[HSE06] rhombohedral antimony selenide (R-3m): theoretical direct band gap = 0.38 eV [experiment: Sb2Se3 (orthorhombic, Pnma): smallest direct gap 1.17 eV (298 K)]
[r²SCAN+U+rVV10] orthorhombic KMnO2 (Pmmn): theoretical direct band gap = 2.51 eV
[r²SCAN+rVV10] rhombohedral MoSi3N4F4 (R3m): theoretical direct band gap = 2.26 eV
[r2SCAN] AgHg2AlS4 (I-42m): theoretical direct band gap = 0.87 eV
[r2SCAN] rhombohedral KPd2O3 (R-3m): theoretical direct band gap = 0.90 eV
[r²SCAN+rVV10] monoclinic KNb3O2N4 (C2/c): theoretical direct band gap = 1.75 eV
[HSE06] Hf(CN2)2 (Pnnm): theoretical direct band gap = 3.52 eV
[HSE06] LiTl2GaF6 (R-3m): theoretical direct band gap = 6.03 eV
[r2SCAN] rhombohedral LiCuTa2S4 (R-3m): theoretical direct band gap = 1.35 eV
[r²SCAN+rVV10] trigonal Sn2Sb2Te5 (P-3m1): theoretical direct band gap = 0.35 eV
[HSE06] monoclinic Au3AlCl6 (C2/m): theoretical direct band gap = 3.18 eV
[HSE06] rhombohedral CsAu2Sb (R-3m): theoretical direct band gap = 2.11 eV